Computed values

Formula, Space group, Method, Remark, Result
body-centered cubic potassium, -, PBEsol, doubtful, volume of the unit cell 141.5 Å³; number of atoms in the cell 2; volume per atom 70.74 Å³
chalcopyrite copper aluminum diselenide, -, AM05, -, conventional cell volume (Z = 4) 347.4 Å³
ThSrBr₆, "Pmma, #51", r2SCAN+rVV10, -, volume of the conventional unit cell (Z = 2) 476.5 Å³
Pt₄FeMnTi₂, "Cmmm, #65", HISS, -, volume of the conventional unit cell (Z = 2) 237.4 Å³
GaTiN2, R3m, r2SCAN, -, unit cell volume (hexagonal axes) 751.7 Å³; number of atoms in the cell 72
TaSi, "Pnma, #62", r2SCAN, -, volume of the unit cell (8 atoms) 121.3 Å³
Zr2I4BrCl, Pm, rev-vdW-DF2, -, unit cell volume 282.4 Å³; number of formula units Z 1
ZrSeS, "P3m1, #156", r2SCAN+D4, -, unit cell volume 73.89 Å³; number of atoms in the cell 3
K₃SbCl₇, "Cm, #8", r2SCAN+rVV10, -, unit cell volume (Z = 2) 658.2 Å³
ruarsite (RuAsS), "P2₁/c, #14", r2SCAN+rVV10, -, unit cell volume (Z = 4) 193.3 Å³; volume per atom 16.11 Å³
In₂PtPdF₁₂, "C2/m, #12", rev-vdW-DF2, -, cell volume V 461.1 Å³; number of atoms in the cell 32; volume per atom 14.41 Å³
Cm(OH)₂Br, "P2₁/m, #11", r2SCAN, -, cell volume V 160.0 Å³; number of atoms in the cell 12
Ni₂₀Fe₃B₆, "Fm3̄m, #225", PBE, -, volume of the unit cell 1139 Å³; number of atoms in the cell 116
CsI₂O₅F, "Cm, #8", r2SCAN+rVV10, -, conventional cell volume (Z = 2) 372.1 Å³; volume per atom 20.67 Å³
Sc₂HgLi₂Te₅, "R3m, #160", r2SCAN+rVV10, -, "volume of the conventional unit cell (hexagonal axes, Z = 3) 819.0 Å³"
platinum monoboride, "P6₃/mmc, #194", PBEsol, -, unit cell volume (Z = 2) 43.38 Å³; volume per atom 10.85 Å³